DFT results

CaMgZn [P6̄2m] by r²SCAN => elastic shear modulus 17.8 GPa, E 46.1 GPa, transverse contraction ratio 0.30, density ρ 2.94 g/cm³, bulk modulus 38.1 GPa, A^U 2.5
Zr₅P₂Te₄ [R3̄m] by r2SCAN+rVV10 => elastic shear modulus 36.6 GPa, E 91.7 GPa, transverse contraction ratio 0.25, density ρ 6.60 g/cm³, bulk modulus 59.7 GPa, A^U 0.58
BaPdF₅ [P1̄] by r²SCAN => elastic shear modulus 17.5 GPa, E 46.3 GPa, transverse contraction ratio 0.32, density ρ 5.42 g/cm³, bulk modulus 43.2 GPa, A^U 2.1
Hf₄Ir₇Si₆ [Im3̄m] by r²SCAN => elastic shear modulus 117 GPa, E 300 GPa, transverse contraction ratio 0.29, density ρ 14.3 g/cm³, bulk modulus 236 GPa, A^U 0.09
In₃GaN₄ [Pmn2₁] by r²SCAN => elastic shear modulus 67 GPa, E 176 GPa
Sc4Cr2O9 [P-3c1] by r2SCAN+U => elastic shear modulus 93.2 GPa, E 242 GPa
Pb₂B₂O₅ [P1] by r²SCAN => elastic shear modulus 28.2 GPa, E 71.3 GPa, transverse contraction ratio 0.26, density ρ 7.04 g/cm³, bulk modulus 47.8 GPa, A^U 2.0
WMoRh [I4mm] by r²SCAN => elastic shear modulus 70.1 GPa, E 195 GPa, transverse contraction ratio 0.39, density ρ 14.1 g/cm³, bulk modulus 296 GPa, A^U 16